Calculations on RuAgRh2 (P3m1) with DFT-PBEsol yield a lowest optical phonon at the zone centre (negative if imaginary) of 67.68 cm⁻¹, a resistivity from phonons at 300 K (in the basal plane) of 16.04 μΩ cm, a resistivity from phonons at 300 K (along c) of 32.95 μΩ cm, an electron-phonon coupling constant λ of 0.478 and an electrons' mean free path at 300 K of 3.901 nm.